Computed values

r2SCAN run on Cu2AgGa2 [Cmmm, #65] finished: convex hull distance ΔE_hull = 96 meV atom⁻¹, cohesive energy of the solid = 3.26 eV atom⁻¹, total DOS at the Fermi energy = 0.25 per eV per atom, bare electronic specific heat coefficient γ = 2.95 mJ/(mol K²), crystal density = 8.18 g/cm³
r2SCAN run on Ca4RhAu2 [R-3m, #166] finished: convex hull distance ΔE_hull = 40 meV atom⁻¹, cohesive energy of the solid = 3.56 eV atom⁻¹, total DOS at the Fermi energy = 0.39 per eV per atom, bare electronic specific heat coefficient γ = 6.51 mJ/(mol K²), crystal density = 6.15 g/cm³, heat of formation with spin-orbit effects included = -0.618 eV atom⁻¹
r2SCAN run on Pd7Pt3 [C2/m] finished: convex hull distance ΔE_hull = 7 meV atom⁻¹, cohesive energy of the solid = 4.60 eV atom⁻¹, total DOS at the Fermi energy = 1.47 per eV per atom, bare electronic specific heat coefficient γ = 34.6 mJ/(mol K²), crystal density = 14.7 g/cm³, heat of formation with spin-orbit effects included = -0.029 eV atom⁻¹
PBEsol+DMFT run on Rh7Al [Fm-3m, #225] finished: γ = 23.328 mJ/(mol K²)
r2SCAN run on Mg2PtCu [P4/mmm, #123] finished: convex hull distance ΔE_hull = 62 meV atom⁻¹, cohesive energy of the solid = 3.75 eV atom⁻¹, total DOS at the Fermi energy = 0.33 per eV per atom, bare electronic specific heat coefficient γ = 3.16 mJ/(mol K²), crystal density = 8.31 g/cm³, heat of formation with spin-orbit effects included = -0.476 eV atom⁻¹
PBEsol+DMFT run on SrRhSn [P4/nmm, #129] finished: γ = 7.446 mJ/(mol K²)
r2SCAN run on Co-B-Ni amorphous alloy (20 at.% B and 5 at.% Ni, balance Co) (remark: a learned potential made the glass) finished: phonon contribution to the entropy at 300 K = 3.04 k_B per atom, energy of zero-point motion = 48.3 meV atom⁻¹
r2SCAN+U run on Cr2VO5 [I4_1/amd, #141] finished: entropy of lattice vibrations at 50 K = 4.8 J/(mol K), entropy of lattice vibrations at 100 K = 24.0 J/(mol K), entropy of lattice vibrations at 200 K = 77.6 J/(mol K), entropy of lattice vibrations at 298 K = 128.0 J/(mol K), entropy of lattice vibrations at 600 K = 244.0 J/(mol K), entropy of lattice vibrations at 1000 K = 340.0 J/(mol K)
r2SCAN run on Hf2CuSi4 [Cmcm] finished: convex hull distance ΔE_hull = 3 meV atom⁻¹, cohesive energy of the solid = 5.56 eV atom⁻¹, total DOS at the Fermi energy = 0.25 per eV per atom, bare electronic specific heat coefficient γ = 4.13 mJ/(mol K²), crystal density = 8.15 g/cm³, heat of formation with spin-orbit effects included = -0.520 eV atom⁻¹
PBEsol+DMFT run on Mo2GaC MAX phase [P6_3/mmc, #194] finished: γ = 6.036 mJ/(mol K²)
r2SCAN run on Th2Zn2In [Cmmm] finished: convex hull distance ΔE_hull = 0.0 meV atom⁻¹, cohesive energy of the solid = 3.82 eV atom⁻¹, total DOS at the Fermi energy = 0.65 per eV per atom, bare electronic specific heat coefficient γ = 7.70 mJ/(mol K²), crystal density = 9.71 g/cm³, heat of formation with spin-orbit effects included = -0.380 eV atom⁻¹
PBEsol+DMFT run on NbPd2Al3 [P4/mmm, #123] finished: γ = 4.608 mJ/(mol K²)
PBEsol+DMFT run on Pt4NiCu5 [P4/mmm, #123] finished: γ = 27.35 mJ/(mol K²)
r2SCAN run on Ag6SiO4(SeO4) [I4_1/amd, #141] finished: isochoric heat capacity C_V at T = 50 K = 112 J/(mol K), isochoric heat capacity C_V at T = 100 K = 194 J/(mol K), isochoric heat capacity C_V at T = 200 K = 275 J/(mol K), isochoric heat capacity C_V at T = 298 K = 318 J/(mol K), isochoric heat capacity C_V at T = 600 K = 371 J/(mol K), isochoric heat capacity C_V at T = 1000 K = 389 J/(mol K)
PBEsol run on CrVO4-type gallium(III) phosphate (GaPO4) [Cmcm, #63] finished: lowest optical phonon frequency at Γ (imaginary shown as negative) = 112.5 cm⁻¹, direction-averaged CLTE at 300 K = 9.047 ppm/K, heat-capacity-weighted average of the mode Grüneisen parameters at 300 K = 1.115, isobaric heat capacity C_p at T = 300 K = 98.76 J/(mol K), standard entropy at 298.15 K = 87.66 J/(mol K); vs measured: GaPO4 (P3121): standard entropy = 105 J/(mol K) (298 K); GaPO4 (alpha-quartz type, P3121): heat capacity = 92.4 J/(mol K) (single crystal, 298 K); GaPO4 (high cristobalite, cubic, F-43m): linear thermal expansion coefficient = 7.17 10⁻⁶/K (above transition at 605 C, high-temperature XRD)
r2SCAN+rVV10 run on Sr2Eu2P2O [I4/mmm, #139] finished: convex hull distance ΔE_hull = 0.0 meV atom⁻¹, cohesive energy of the solid = 4.51 eV atom⁻¹, total DOS at the Fermi energy = 0.08 per eV per atom, bare electronic specific heat coefficient γ = 1.40 mJ/(mol K²), crystal density = 5.28 g/cm³